Computed values

- Se5Sn3TeZn3 (No. 12): r²SCAN unit cell volume (24 atoms) 573.1 Å³
- MgCrFe2B4 (Pmmm): rVV10 unit cell volume 72.99 Å³, number of atoms in the cell 8
- BeHg2Te3 (No. 9): r2SCAN+rVV10 unit cell volume 718.6 Å³, number of atoms in the cell 24
- In2Ni3S2 (No. 166): GGA-PBE unit cell volume (hexagonal axes) 348.7 Å³, number of atoms in the cell 21